DFT results

## Rb₂SrNp₂O₇ (space group No. 139)
DFT (r2SCAN) results
net moment: 0.00 μB/formula unit

## Cd2Sn2Sb3N (space group C2)
DFT (r2SCAN) results
net moment: 0.00 μB/formula unit

## InSi₂Sb (space group No. 9)
r²SCAN+rVV10 results
net moment: 0.00 μB/formula unit

## Ru₂RhB₄ (space group No. 166)
DFT (r2SCAN) results
net moment: 0.00 μB/formula unit